Ca3Ag3Sb2P in #189 by DFT-r2SCAN → cell volume V (Z = 1) 210.2 Å³
LiC2N3 in #63 by rVV10 → cell volume V 268.7 Å³, number of formula units Z 4
CsKSnI6 in #8 by r2SCAN+rVV10 → cell volume V 765.9 Å³, number of atoms in the cell 18
Al2RhSe5 in Cmcm by r2SCAN+rVV10 → cell volume V 1571 Å³, number of formula units Z 8
FeI2 in #164 by rVV10 → cell volume V (Z = 1) 95.09 Å³
TiWCu in #129 by DFT-PBEsol → cell volume V 85.86 Å³, number of atoms in the cell 6, volume per atom 14.31 Å³
Ni5In2 in #66 by PET-OMat-S (machine-learned potential) → cell volume V (Z = 4) 381.8 Å³, volume per atom 13.64 Å³
Ti4NiPd in #123 by r2SCAN+rVV10 → cell volume V 90.31 Å³, number of atoms in the cell 6
Y6Ge2SbTe3 in #12 by r2SCAN+rVV10 → cell volume V (24 atoms) 673.9 Å³
Sn2GeSiO8 in #82 by DFT-PBEsol → cell volume V 242.0 Å³, number of formula units Z 2
BaSrZrO4 in Cmcm by rigid-ion Morse (force field) → cell volume V (28 atoms) 460.9 Å³, volume per atom 16.46 Å³
InSbTe3 in #156 by r2SCAN+D3(BJ) → cell volume V 161.4 Å³, number of atoms in the cell 5, volume per atom 32.27 Å³
B20 MnGe by DFT (LDA) → cell volume V (8 atoms) 96.82 Å³, volume per atom 12.10 Å³
MgCd6Se6Te in #160 by DFT-PBEsol → cell volume V (hexagonal axes, Z = 3) 1207 Å³
Mg2ScRuO6 in P-1 by DFT-r2SCAN → cell volume V 216.8 Å³, number of formula units Z 2
ε-FeSi-type NiSi by DFT-r2SCAN → cell volume V (8 atoms) 88.96 Å³